Computed values

r²SCAN gives Sr$_{2}$Cu(HSeO$_{3}$)$_{2}$(SeO$_{3}$)$_{2}$ (P$\bar{1}$) (at 300 K) an a-axis lattice thermal conductivity of 2.4 W/(m K) and a lattice thermal conductivity along the b axis of 1.9 W/(m K).
PBE0 predicts that FeO$_{2}$ (iron dioxide) (P4$_{2}$nm) has a max. atomic spin moment m$_{s}$ of 1.872 μ_B.